Calculated properties

Task: estimate the DFT-r2SCAN result for YSc2AlN4 (space group C2/m) (+1% biaxial strain in the (010) plane).
Answer: electron effective mass 0.33 m_e

Q: What does r²SCAN+rVV10 with HSE06 band edges give for antisite copper on the thorium sublattice (Cu_{Th}) in CuSe3ThTl (space group Cmcm) (in the growth that favours it most) (remark: further charges may be stable)?
A: The formation energy with Fermi level in mid gap is 0.58 eV.

Q: What does DFT-r2SCAN give for IrTiV2 (space group Ama2)?
A: The nearest neighbours (Ti–V) is 2.40 Å, the nearest neighbours (V–V) is 2.41 Å and the nearest neighbours (V–Ir) is 2.68 Å.

Task: estimate the DFT-r2SCAN result for a (0001) slab of GaLaN (space group R-3m) (N termination above La).
Answer: work function 1.6 eV

Task: estimate the r²SCAN with HSE06 band edges result for a nitrogen-site vacancy (V_{N}) in Hf2N2O (space group P1) (site 1a at 0.74 0.49 0.95).
Answer: emission width at 300 K (electron capture at charge +3) 0.51 eV

Q: What does r²SCAN with HSE06's opening give for amorphous SiO2/largely crystalline HfO2 with an oxide layer of 50% B and 50% Y (remark: a learned potential made the glass)?
A: The theoretical slab gap is 5.055 eV.

Q: What does DFT-r2SCAN give for Cs3O14V5 (space group P31m)?
A: The theoretical least direct gap is 2.45 eV.

Q: What does r²SCAN+rVV10 shifted to the HSE06 gap give for AsCaMgSbSr (space group Cmc2_1)?
A: The refractive index at 589 nm (along a) is 3.40, the refractive index at 589 nm (along b) is 3.52 and the refractive index at 589 nm (along c) is 3.50.

Q: What does r²SCAN+SOC give for MoO3 (space group P6/mmm)?
A: The valence spin splitting is 0.00 meV, the valence spin splitting coefficient α is 0.00 eV Å, the conduction spin splitting is 0.00 meV and the conduction spin splitting coefficient α is 0.00 eV Å.

Q: What does r²SCAN+rVV10 give for MgGa2Se4 (space group P-42m)?
A: The energy above hull is 17 meV/atom, the cohesive energy is 3.58 eV/atom and the density is 4.56 g/cm³.

Task: estimate the DFT-r2SCAN result for Mg2GaPN4 (space group Pc).
Answer: shear modulus 98 GPa and Young's modulus 246 GPa

Q: What does DFT-r2SCAN give for AlInPt4Y2 (space group P-3m1)?
A: The unscreened plasma energy of free electrons is 4.75 eV, the least unscreened plasma energy over polarisations is 3.96 eV, the lowest plasmon is 12.85 eV, the plasmonic quality −ε1/ε2 at 633 nm is 0.29, the sunlight absorbed by an opaque piece is 39 % and the daylight through a 10 nm film is 35 %.

Q: What does DFT-HSE06 give for holes in fergusonite HoNbO4?
A: The highest power factor over relaxation time (with a coefficient of at least 100 microvolt per K, 300 K) is 9.5 ×10¹⁰ W/(m K² s).

Task: estimate the r²SCAN with HSE06 band edges result for In vacancy in InGa3N4 (space group Cm) (remark: further charges may be stable).
Answer: unpaired electrons (charge +3) 0.00, unpaired electrons (charge +1) 0.00, unpaired electrons (charge 0) 3, unpaired electrons (charge -1) 2 and unpaired electrons (charge -2) 1

Task: estimate the r²SCAN+SOC result for Fe3Al2Si4 (space group Cmcm) (remark: The undoped crystal's own electrons and holes change the coefficient by 10 μV/K or more up to 10²¹ per cm³ at 300 K, up to 10²¹ at 600 K and up to 10²¹ at 900 K, and the second set's often at heavier doping and lower temperature too. Those values hang on the overlap, and on giving electrons and holes the same relaxation time).
Answer: undoped Seebeck coefficient (c, 300 K) 8 μV/K, undoped Seebeck coefficient (c, 600 K) 7 μV/K and undoped Seebeck coefficient (c, 900 K) 3 μV/K

Task: estimate the r²SCAN+U result for CaF6MgNi (space group P-31c).
Answer: rms displacement along one axis at 298 K (Ca) 0.085 Å, rms displacement along one axis at 298 K (Mg) 0.087 Å, rms displacement along one axis at 298 K (Ni) 0.082 Å and rms displacement along one axis at 298 K (F) 0.106 Å